According to DFT-HSE06, the aluminum–gallium complex (Al_{Ga}–Ga_{i}) in wurtzite gallium nitride (remark: the host may rearrange around Al_Ga–Ga_i(+1)) has a pair binding energy for n-type limit, EF = Ec (positive if bound) of 0.06 eV and a pair binding energy for neutral pair from neutral constituents (positive if bound) of 0.06 eV. At the DFT-HSE06 level, the nitrogen–niobium complex (NO–NbZr) in monoclinic zirconia (remark: N_O–Nb_Zr(+6) may not be converged) shows a pair binding energy for Fermi level at the host's own trapped hole's level (positive if bound) of -0.37 eV. At the DFT-HSE06 level, the aluminum–vacancy complex (AlHf–VO) in HfZrO4 (HZO) (Pc, #7) (ordered mixed crystal) shows a pair binding energy for (Al_{Hf}–V_{O}) (q = +2) formed from Al_{Hf} (q = 0) + V_{O} (q = +2) (positive if bound) of 0.72 eV, a pair binding energy for (Al_{Hf}–V_{O}) (q = +1) formed from Al_{Hf} (q = -1) + V_{O} (q = +2) (positive if bound) of 1.24 eV, a pair binding energy for (Al_{Hf}–V_{O}) (q = 0) formed from Al_{Hf} (q = -1) + V_{O} (q = +1) (positive if bound) of 0.81 eV, a pair binding energy for (Al_{Hf}–V_{O}) (q = -1) formed from Al_{Hf} (q = -1) + V_{O} (q = 0) (positive if bound) of 0.36 eV and a pair binding energy for (Al_{Hf}–V_{O}) (q = -3) formed from Al_{Hf} (q = -1) + V_{O} (q = -2) (positive if bound) of -0.24 eV. According to DFT-r2SCAN, the boron–vacancy complex (BSi–VSi) in 4H-silicon carbide (remark: B_Si–v_Si(-4) may not be converged; B_Si–v_Si can rearrange into a lower defect; v_Si can rearrange into a lower defect) has a pair binding energy for (B_{Si}–V_{Si}) (q = -4) formed from B_{Si} (q = -1) + V_{Si} (q = -3) (positive if bound) of -0.87 eV. At the DFT-HSE06 level, O on N's site next to a vacancy of N in Si2N2O (Cmc21) (remark: v_N can rearrange into a lower defect) shows a pair binding energy for (O_{N}–V_{N}) (q = +2) formed from O_{N} (q = +1) + V_{N} (q = +1) (positive if bound) of -0.46 eV, a pair binding energy for (O_{N}–V_{N}) (q = 0) formed from O_{N} (q = +1) + V_{N} (q = -1) (positive if bound) of 2.21 eV, a pair binding energy for (O_{N}–V_{N}) (q = -1) formed from O_{N} (q = 0) + V_{N} (q = -1) (positive if bound) of 1.62 eV and a pair binding energy for (O_{N}–V_{N}) (q = -2) formed from O_{N} (q = -1) + V_{N} (q = -1) (positive if bound) of 0.54 eV. At the DFT-HSE06 level, the carbon–yttrium complex (CO–YHf) in monoclinic hafnium oxide shows a pair binding energy for (C_{O}–Y_{Hf}) (q = +3) formed from C_{O} (q = +4) + Y_{Hf} (q = -1) (positive if bound) of 1.07 eV, a pair binding energy for (C_{O}–Y_{Hf}) (q = +2) formed from C_{O} (q = +3) + Y_{Hf} (q = -1) (positive if bound) of 1.08 eV, a pair binding energy for (C_{O}–Y_{Hf}) (q = 0) formed from C_{O} (q = +1) + Y_{Hf} (q = -1) (positive if bound) of 0.59 eV, a pair binding energy for (C_{O}–Y_{Hf}) (q = -2) formed from C_{O} (q = -1) + Y_{Hf} (q = -1) (positive if bound) of -0.23 eV and a pair binding energy for (C_{O}–Y_{Hf}) (q = -3) formed from C_{O} (q = -2) + Y_{Hf} (q = -1) (positive if bound) of -0.92 eV. At the DFT-HSE06 level, the germanium–zinc complex (GeAl–ZnAl) in wurtzite aluminum nitride shows a pair binding energy for (Ge_{Al}–Zn_{Al}) (q = +1) formed from Ge_{Al} (q = +1) + Zn_{Al} (q = 0) (positive if bound) of 0.11 eV, a pair binding energy for (Ge_{Al}–Zn_{Al}) (q = 0) formed from Ge_{Al} (q = +1) + Zn_{Al} (q = -1) (positive if bound) of 0.60 eV and a pair binding energy for (Ge_{Al}–Zn_{Al}) (q = -2) formed from Ge_{Al} (q = -1) + Zn_{Al} (q = -1) (positive if bound) of -0.23 eV. At the DFT-HSE06 level, Se on As's site next to Zn on Ga's site in zinc-blende GaAs (F-43m) shows a pair binding energy for p-type limit, EF = Ev (positive if bound) of 0.53 eV, a pair binding energy for EF = Ev + Eg/2 (positive if bound) of 0.53 eV, a pair binding energy for n-type limit, EF = Ec (positive if bound) of 0.53 eV and a pair binding energy for neutral pair from neutral constituents (positive if bound) of 1.88 eV.